Calculated properties

Hf2O [No. 164]
functional: DFT (r2SCAN)
resistivity from phonons at 300 K (in the basal plane): 30.75 μΩ cm
resistivity from phonons at 300 K (along c): 14.54 μΩ cm
electron-phonon coupling constant λ: 0.352
electrons' mean free path at 300 K: 8.461 nm

LiCuPdCl6 [No. 102]
functional: DFT (r2SCAN)
volume: 21.1 Å³ per atom